[GGA-PBEsol] Na3VS2Se2 (space group Cmm2, no. 35): lowest ω_opt(Γ) (< 0 if imaginary) = 30.85 1/cm, mean high-frequency relative permittivity = 2.532, polarization-averaged long-wavelength refractive index = 1.591
[r²SCAN] Ga3Al3B2Sb8 (space group R3m): lowest ω_opt(Γ) (< 0 if imaginary) = 26.38 1/cm
[r²SCAN] Rb4HClBr2 (space group P2/m, no. 10): lowest ω_opt(Γ) (< 0 if imaginary) = 35.31 1/cm
[r²SCAN] Rb2KInBr4 (space group P2/m, no. 10): lowest ω_opt(Γ) (< 0 if imaginary) = 25.06 1/cm, mean high-frequency relative permittivity = 2.935, polarization-averaged long-wavelength refractive index = 1.713
[GGA-PBEsol] ZrTi2VN4 (space group R3m, no. 160): lowest ω_opt(Γ) (< 0 if imaginary) = 148.1 1/cm
[r²SCAN] ScAl2B2N5 (space group Imm2), on the lattice of GaAl2B2N5: lowest ω_opt(Γ) (< 0 if imaginary) = 125.7 1/cm
[HSE06] MgNb2Ni3 (space group P4/mmm): lowest ω_opt(Γ) (< 0 if imaginary) = 95.15 1/cm
[SG4] Ba2AlTaO6 (space group Fm-3m, no. 225): lowest ω_opt(Γ) (< 0 if imaginary) = 134.0 1/cm, mean high-frequency relative permittivity = 4.727, polarization-averaged long-wavelength refractive index = 2.174, birefringence (ne − no) = 0.000